Calculated properties

Compound; Space group; Method; Remark; Result; observed
potassium lead arsenide KPbAs; P63mc; r2SCAN+rVV10; -; "band centre from the valence band top (filled shells, As 4s) -10.19 eV; electrons per atom (filled shells, As 4p) 3.8; band centre from the valence band top (filled shells, As 4p) -2.06 eV"; -
molybdenum nitride MoN; Pnma; DFT (r2SCAN); -; bulk modulus 347 GPa; MoN (δ, hexagonal): bulk modulus = 345 GPa
strontium copper scandium selenide SrCuScSe3; P21/m; r2SCAN+SOC; The undoped crystal's own electrons and holes change the coefficient by 10 μV/K or more up to 10¹⁸ per cm³ at 600 K and up to 10¹⁹ at 900 K, and the second set's often at heavier doping and lower temperature too. Those values, of which some even have their sign reversed, hang on the gap, and on giving electrons and holes the same relaxation time. r2SCAN usually makes a gap too narrow. HSE06 gives these bands a gap of 1.27 eV; "undoped conductivity over relaxation time (300 K) 1.9e-05 ×10¹⁸ per Ω m s; undoped conductivity over relaxation time (600 K) 0.021 ×10¹⁸ per Ω m s; undoped conductivity over relaxation time (900 K) 0.24 ×10¹⁸ per Ω m s"; -
Ta-Nb-Pd compound TaNb2Pd; P4mm; DFT (r2SCAN); -; "absorption of a small sphere in water (400 to 700 nm) 12 μm²/μm³; absorption of a small sphere in water (700 to 1350 nm) 3.5 μm²/μm³"; -